First-principles data

compound, space group, theory, result
Al2Zn3As4, "Amm2, orthorhombic", HSE, unit-cell volume 385.7 Å³; number of formula units Z 2; volume per atom 21.43 Å³
Nb5S2, "I4/mmm, tetragonal", vdW-DF3-opt1, unit-cell volume 234.8 Å³; number of formula units Z 2
Zn3Sc2Ge, "Fmmm, orthorhombic", PET-MAD-S 1.6 (machine-learned potential), unit-cell volume (48 atoms) 821.8 Å³
Zr2ScN3, "P-3m1, trigonal", vdW-DF3-opt2, unit-cell volume (Z = 1) 70.65 Å³; volume per atom 11.78 Å³
PtCoSi2, "P4mm, tetragonal", PET-OMat-S (machine-learned potential), unit-cell volume 52.29 Å³; number of formula units Z 1
BiTiO3, "R-3c, rhombohedral", vdW-DF2, "unit-cell volume (hexagonal axes, Z = 6) 392.2 Å³"
RuCo, "P6_3/mmc, hexagonal", r²SCAN, unit-cell volume 49.72 Å³; number of atoms in the cell 4
skutterudite Fe4CeP12, -, PET-OMat-S (machine-learned potential), unit-cell volume 471.9 Å³; number of atoms in the cell 34; volume per atom 13.88 Å³